r2SCAN run on orthorhombic S4 Sr1 Y2 (Pnma), evaluated at temperature T = 300 K finished: phonon thermal conductivity along the a axis = 1.5 W/mK, lattice thermal conductivity along [010] = 3.9 W/mK, phonon thermal conductivity parallel to c = 2.1 W/mK
r²SCAN+U run on Ba2YCu2CoO7 (Pmmm) finished: C44 = 52.7 GPa, C55 = 41.1 GPa, C66 = 97.2 GPa
PBEsol+DMFT at 600 K with a fixed double counting, paramagnetic run on Co5Ni3 (Im-3m), double counting: fixed, bands: pbesol, kelvin: 600 finished: band gap of the paramagnetic state from DMFT = 0.0 eV, m*/m_band (DMFT) = 3.62, γ_DMFT per f.u. = 275.3 mJ/(mol K²), largest screened local moment along one axis from paramagnetic DMFT = 1.30 μB, largest unscreened (instantaneous) local moment along one axis within DMFT = 1.76 μB
r2SCAN run on monoclinic Al2 F12 Pb3 (P21/c) finished: shortest Al–F bond length = 1.76 angstrom, shortest Pb–F bond length = 2.29 angstrom
r²SCAN+rVV10 run on Pb2SeBr2 (R-3m) finished: density of states effective mass for electrons = 0.38 m0, effective density of states for electrons at room temperature = 5.8e+18 cm^-3, ΔE to next CB = 1.32 eV, hole effective mass = 0.63 m0, hole density-of-states effective mass = 0.60 m0, Nv at room temperature = 1.2e+19 cm^-3
r²SCAN+rVV10 run on NdOBr(001) grown on Se(10-10) finished: interfacial work of separation = 0.19 J m-2, minimum interfacial distance = 3.48 angstrom, interface dipole barrier = -0.03 eV
r²SCAN+rVV10 run on cubic Cd7 Hg1 Te8 (F-43m), (100) facet, terminated by a half-occupied layer of Cd, with 4 Te beneath finished: perpendicular relaxation of the outermost cadmium atoms away from the slab's central plane = -1.50 angstrom
r²SCAN+SOC run on CaBi2O4 (C2/m), electrons finished: maximum power factor divided by relaxation time at room temperature = 3.6 ×10¹⁰ W/(m K² s), maximum power factor divided by relaxation time at 600 K = 9.9 ×10¹⁰ W/(m K² s), maximum power factor divided by relaxation time at 900 K = 18 ×10¹⁰ W/(m K² s)
r²SCAN and r²SCAN+rVV10 run on MgZnTe2 (Pmn21) finished: high-frequency dielectric constant = 6.23, ε_ionic = 2.47, optical index n = 2.50, birefringence magnitude = 0.034, below-bandgap Fresnel reflectance = 0.183, electronic polarizability αe = 18.6 Å³ per formula unit
MACE-MPA-0 (machine-learned potential) run on monoclinic Ca1 Cd1 O7 V2 (C2) finished: bulk modulus K = 79 GPa
r²SCAN+U run on Sr2CoO4 (I4/mmm) finished: plasma frequency ωp = 2.45 eV, rms electron group velocity at EF = 5.73 ×10⁵ m/s, ρλ = 47.6 ×10⁻¹⁶ Ω m², ħω_p,min = 0.70 eV, largest principal value of ωp = 2.95 eV, product of resistivity and electron mean free path along the most favourable axis = 32.7 ×10⁻¹⁶ Ω m²
r2SCAN run on tetragonal Ca1 Co2 N2 (I4/mcm) finished: DOS at EF = 0.18 per eV per atom
r²SCAN+SOC run on monoclinic Cu2 K2 S4 Th1 (C2/m) finished: hole-band spin splitting = 0.00 meV, coefficient α of the SOC-induced valence-band spin splitting = 0.00 eV Å, magnitude of the conduction-band spin splitting = 0.00 meV, k-linear conduction-band spin-splitting coefficient = 0.00 eV Å
r2SCAN run on tetragonal Ir2 Pt1 (I4/mmm) finished: average Bader volume of Ir = 14.3 Å^3, average Bader volume of Pt = 15.2 Å^3
r2SCAN run on monoclinic Cs1 Mg2 Pb2 Rb3 (Pm), evaluated at temperature T = 300 K finished: phonon thermal conductivity in the a direction inside one 100 nm grain = 0.34 W/mK, intragranular κ_lat along the b axis (grain size 100 nm) = 0.58 W/mK, κL ∥ c (within one 100 nm grain) = 0.36 W/mK
r2SCAN run on trigonal Cs3 La1 Nb2 O8 (P-3m1) finished: number of 4d electrons per niobium atom in filled states = 2.8, centre of gravity of the occupied Nb 4d states with respect to the top of the valence band = -2.31 eV, number of 2p electrons per oxygen atom in filled states = 4.9, centre of gravity of the occupied O 2p states with respect to the top of the valence band = -1.19 eV
r2SCAN run on Sc3Hf2ZrN6 (C2/m) finished: formation energy = -2.11 eV atom⁻¹
r²SCAN+rVV10 run on monoclinic stannous phosphite (SnHPO3) (Cc), evaluated at temperature T = 300 K finished: median free path of the heat carriers = 27 nm, κ-weighted median phonon speed = 2.1 km/s, median lifetime of the phonons responsible for heat conduction = 11 ps
r²SCAN+rVV10 run on tetragonal O5 Te2 Ti2 Y2 (I4/mmm) finished: EFG tensor eigenvalue Vzz for Y = 4.27 ×10²¹ V/m², electric field gradient asymmetry η at the yttrium nucleus = 0.00, EFG tensor eigenvalue Vzz for Ti = 2.78 ×10²¹ V/m², electric field gradient asymmetry η at the titanium nucleus = 0.00, absolute value of eQV_zz/h at the titanium nucleus = 16.6 MHz, highest NQR transition frequency for Ti = 3.56 MHz
r²SCAN+rVV10 run on monoclinic Ag2 Cl5 I2 (C2/m) finished: real dielectric function ε1(633 nm) = 5.8, imaginary part of the dielectric constant at a wavelength of 633 nm = 3.1
r2SCAN run on orthorhombic Au1 Eu1 Ge1 (Imm2) finished: reflectance at 450 nm = 48 %, reflectance at 550 nm = 48 %, reflectance at 633 nm = 45 %, reflectance at 650 nm = 44 %
r²SCAN+rVV10 shifted to the HSE06 gap run on hexagonal As1 Cs1 Na1 Rb1 (P63mc) finished: RI (long-wavelength limit) = 2.61, high-frequency dielectric constant = 6.79, real refractive index (589 nm) = 3.24, birefringence Δn at long wavelengths = 0.080, birefringence Δn at 589 nm = 0.143, photon energy at which the direct absorption coefficient reaches 1 μm⁻¹ = 1.10 eV
r2SCAN run on orthorhombic As1 Be1 P1 Sn1 (I212121) finished: EFG tensor eigenvalue Vzz for Be = 0.125 ×10²¹ V/m², electric field gradient asymmetry η at the beryllium nucleus = 0.16, absolute value of eQV_zz/h at the beryllium nucleus = 0.160 MHz, highest NQR transition frequency for Be = 0.080 MHz, EFG tensor eigenvalue Vzz for Sn = -1.95 ×10²¹ V/m², electric field gradient asymmetry η at the tin nucleus = 0.48
r²SCAN with the coupling to phonons run on Hf2PbC (P63/mmc) finished: r2SCAN Sommerfeld coefficient = 4.90 mJ/(mol K²)
r²SCAN+rVV10 run on monoclinic Br8 Pa1 Zn2 (C2/m) finished: formation energy relative to the convex hull = 62 meV per atom, atomization energy per atom = 3.26 eV atom⁻¹, density = 4.18 g/cm³, ΔEf with SOC = -1.253 eV atom⁻¹
r2SCAN run on monoclinic Au1 Si2 Y2 (C2/m) finished: ρλ along the worst axis = 29.6 ×10⁻¹⁶ Ω m², spin polarization of the current = 22 %
r²SCAN+rVV10 run on Ge3AsP2 (C2/m) finished: rigidity modulus = 25.7 GPa, Young's modulus = 61.6 GPa, Poisson's ratio (μ) = 0.20, density = 4.42 g/cm³, B = 20.4 GPa, AU = 4.9
r2SCAN run on tetragonal Al4 Ca2 Cu1 Pd3 (P-4m2) finished: interband ε2 at 0.5 eV = 123, interband ε2 at 0.75 eV = 69, interband ε2 at 1 eV = 38, interband ε2 at 1.25 eV = 25, interband ε2 at 1.5 eV = 16, interband ε2 at 2 eV = 9.1
PET-MAD-S 1.6 (machine-learned potential) run on hexagonal sodium yttrium oxide (NaYO2) (P63/mmc), under 10 GPa pressure finished: Hill shear modulus = 57.35 GPa, isotropic Young's modulus in the Voigt–Reuss–Hill (VRH) scheme = 148.8 GPa, C11 = 273.6 GPa, C12 = 79.69 GPa, C13 = 55.90 GPa, C33 = 193.1 GPa
r2SCAN run on orthorhombic Fe2 Ga1 Mn1 (Immm), (110) facet finished: work function Φ = 4.01 eV
HSE06+SOC run on tetragonal Ba1 F1 Mg1 P1 (P4/nmm), electrons as charge carriers finished: maximum S²σ/τ at 900 K for abs(S) ≥ 100 μV/K = 16 ×10¹⁰ W/(m K² s)
r2SCAN run on tetragonal Hg1 P1 Pd5 (P4/mmm) finished: CIELAB lightness = 81, a* (CIELAB colour) = -1, CIELAB b* (+ yellow, − blue) = 3, chroma C* = 3